First-principles data

When Mg2Y3Ag in P4/mmm is calculated with r2SCAN meta-GGA, the unit cell volume (Z = 1) is 157.6 Å³.